InRhTi (space group P4/mmm) by r²SCAN => ⟨ε2^inter⟩ (800–2500 nm) 39
Pd4MgLa2P3 (space group P-4m2) by r²SCAN => ⟨ε2^inter⟩ (800–2500 nm) 25
CaGaSi (space group P63/mmc) by r²SCAN => ⟨ε2^inter⟩ (800–2500 nm) 15
Pt3BaP (space group P4/nmm) by r²SCAN => ⟨ε2^inter⟩ (800–2500 nm) 25
AuGeS (space group Pca2_1) by r²SCAN => ⟨ε2^inter⟩ (800–2500 nm) 18
La3YSb2 (space group Immm) by r2SCAN+rVV10 => ⟨ε2^inter⟩ (800–2500 nm) 23
Ni2Sc3B2N3 (space group I4/mmm) by r²SCAN => ⟨ε2^inter⟩ (800–2500 nm) 11
Mn2CuO6 (space group P-31m) by r2SCAN+U+rVV10 => ⟨ε2^inter⟩ (800–2500 nm) 8.3
Pt4Y2La (space group Immm) by r²SCAN => ⟨ε2^inter⟩ (800–2500 nm) 29
Zn5Au7Sc (space group Imm2) by r²SCAN => ⟨ε2^inter⟩ (800–2500 nm) 62
Mg2CuBaS4 (space group Cmcm) by r²SCAN => ⟨ε2^inter⟩ (800–2500 nm) 3.6
Ga2Rh2Ca (space group P4/mbm) by r²SCAN => ⟨ε2^inter⟩ (800–2500 nm) 20